Computed values

| compound | symmetry | functional | calculated VBM–CBM gap [eV] |
|---|---|---|---|
| Sr₃SiO₅ | I4/mcm, no. 140 | hybrid DFT (HSE06) | 5.56 |